Calculations on TaMoN2 (P-6) with MS0 yield a unit cell volume of 132.9 Å³ and a number of atoms in the cell of 12.
Calculations on tetragonal ErNi2Ge2 (I4/mmm) with r2SCAN meta-GGA yield a unit-cell volume (10 atoms) of 156.1 Å³.